First-principles data

[r²SCAN] LaZr₂Ga₂ (I4/mmm, no. 139): volume per atom = 23.8 A^3/atom
[r2SCAN+U] reppiaite (Mn₅V₂O₈(OH)₄): number of 1s electrons per hydrogen atom in filled states = 0.3, H 1s-band center vs. VBM (occupied states) = -7.54 eV
[r2SCAN+rVV10 with HSE06 band edges] La₂TiO₅(001) [Pnma] with an YB₁₂(100) [Fm3̄m] overlayer (remark: this method failed a lab check: a barrier's change between two metals on one substrate): electron barrier height = 1.25 eV, hole barrier height = 3.85 eV
[r²SCAN] V₂Cr₄Ga₃N₃ (Cmcm, no. 63): net magnetization = 0.00 μ_B/atom
[r²SCAN] SrPbCdO₂Cl₂ (Cm, no. 8): principal EFG component V_zz at the Cd site = -29.3 ×10²¹ V/m², electric field gradient asymmetry η at the cadmium nucleus = 0.07
[fully quasi-harmonic phonons in HSE06 (with r2SCAN's k-mesh correction)] Ca₃Mg₂O₂N₂ (R3̄m, no. 166): full-QHA orientation-averaged linear expansion coefficient α_L at 300 K with the HSE06 hybrid functional = 12.8 ×10⁻⁶ K⁻¹
[HSE] ZrSi₂O₆ (C2/c, no. 15): enthalpy of formation = -3.12 eV atom⁻¹
[r²SCAN] Zr₂Si₀.₅Co₀.₅ (I4/mcm, no. 140), random-alloy phase: site-averaged size of the atomic-sphere spin moment on cobalt = 1.00 μB